Computed values

1. Ag₁₀AlAu₂Sn₃ (space group Pmm2), pair in the far arrangement: DFT (r2SCAN) closest separation of the Au atom pair 6.600 angstrom